Simulation summary

In the lab, Al2O3 (R-3c) shows a static permittivity of 9.6 (α (corundum), 298 K, 99% Al2O3 ceramic). At the r²SCAN level, alpha-aluminum(III) oxide shows a mean static relative permittivity ε$_s$ of 9.8, an average polar phonon energy of 107 meV and a mean energy of the phonon modes ⟨E$_{ph}$⟩ of 63 meV.